First-principles data

## Y4CuGa (space group C2/c)
r2SCAN results
Ga 4p orbital occupancy per atom: 2.6
occupied Ga 4p band centre relative to EF: -1.52 eV

## CsLuCdTe3 (space group Cmcm)
HSE06 + SOC results
relaxation-time-normalized electrical conductivity of the undoped crystal at 900 K: 3.8e-05 ×10¹⁸ per Ω m s